Researchers measured K2Cd(CN)4 (spinel, Fd-3m, Z = 8) and found that its cell volume V is 2117 Å³.

When Ti4S5 (hexagonal, P63/mmc, Z = 2) is measured, the cell volume V is 296.3 Å³.